Calculated properties

We ran optB86b-vdW on Ta₃MoSe₈ (Pm, No. 6) and found that its unit cell volume (12 atoms) is 258.1 Å³.

When Li₄Y₃BiSe₈ (R-3m, No. 166) is calculated with DFT-r2SCAN, the unit cell volume (hexagonal axes, 48 atoms) is 1129 Å³ and the volume per atom is 23.53 Å³.

When MoTiTe₄ (P2/m, No. 10) is calculated with r²SCAN+rVV10 (remark: doubtful: a missing or small moment may come from starting with too little spin, or none), the unit cell volume is 158.5 Å³ and the number of atoms in the cell is 6.

When Sb₂SSeTe (C2/m, No. 12) is calculated with r²SCAN+D3(BJ), the unit cell volume is 562.0 Å³ and the number of atoms in the cell is 20.

When Cd₅Se₄S (R3m, No. 160) is calculated with r²SCAN+rVV10, the unit cell volume (hexagonal axes) is 830.7 Å³ and the number of formula units Z is 3.

When Sc₂Zn₃Al₃ (Pmmm, No. 47) is calculated with r²SCAN+rVV10, the unit cell volume is 132.2 Å³ and the number of atoms in the cell is 8.

We ran DFT-r2SCAN on Re4Os5B (P-3m1) and found that its unit cell volume (20 atoms) is 269.6 Å³.

We ran TM on Ga2AlN2P (P3m1) (remark: doubtful: the cell isn't fully relaxed) and found that its unit cell volume is 82.23 Å³, its number of atoms in the cell is 6 and its volume per atom is 13.71 Å³.

When InTiF₄ (P-43m, No. 215) is calculated with DFT-PBEsol, the unit cell volume is 130.9 Å³, the number of formula units Z is 1 and the volume per atom is 21.82 Å³.

We ran r²SCAN+U on Y₂CuTiO₆ (P-6m2, No. 187) and found that its unit cell volume is 126.4 Å³, its number of atoms in the cell is 10 and its volume per atom is 12.64 Å³.

We ran DFT-PBE on ScAl₅N₆ (R32, No. 155) and found that its unit cell volume (hexagonal axes, 36 atoms) is 379.8 Å³ and its volume per atom is 10.55 Å³.

When Ba₁₄PbBi₆In₆UO₄₂ (R-3, No. 148) is calculated with r²SCANh, the unit cell volume (hexagonal axes) is 3217 Å³ and the number of atoms in the cell is 210.

When In₅Al₂As₅Sb₂ (R3m, No. 160) is calculated with DFT-r2SCAN, the unit cell volume (hexagonal axes, 42 atoms) is 1205 Å³.

When B1 ZnS is calculated with r²SCAN+D3(BJ), the unit cell volume (8 atoms) is 127.1 Å³ and the volume per atom is 15.89 Å³.

When Hf2GaAl3 (R-3m) is calculated with DFT-PBEsol, the unit cell volume (hexagonal axes, 18 atoms) is 300.7 Å³ and the volume per atom is 16.71 Å³.

We ran DFT-r2SCAN on Ni₃CdGaS₂ (R-3m, No. 166) and found that its unit cell volume (hexagonal axes, Z = 3) is 319.8 Å³.

We ran DFT-r2SCAN on Ag₃Te₂ (P4/nmm, No. 129) and found that its unit cell volume (Z = 2) is 262.2 Å³ and its volume per atom is 26.22 Å³.

We ran DFT-PBEsol on ZnPbBi2 (P4/mmm) and found that its unit cell volume (4 atoms) is 106.8 Å³.

We ran DFT-r2SCAN on K4SeS3 (P3m1) and found that its unit cell volume is 248.4 Å³, its number of formula units Z is 1 and its volume per atom is 31.05 Å³.

We ran HSE06+D3 on InO(OH) (Pmn2₁, No. 31) and found that its unit cell volume is 78.48 Å³ and its number of atoms in the cell is 8.

When ZnCS₃ (R-3c, No. 167) is calculated with MACE-MPA-0 (machine-learned potential), the unit cell volume (hexagonal axes) is 530.4 Å³ and the number of formula units Z is 6.

When Ba3Pt3In (C2/m) is calculated with DFT-r2SCAN, the unit cell volume (Z = 4) is 810.0 Å³.

We ran HISS on TiPt₅P (P4/mmm, No. 123) and found that its unit cell volume (7 atoms) is 104.1 Å³.

When ZrS₃ (P2₁/m, No. 11) is calculated with PET-OMat-S+D3(BJ) (machine-learned potential), the unit cell volume (Z = 2) is 161.2 Å³ and the volume per atom is 20.15 Å³.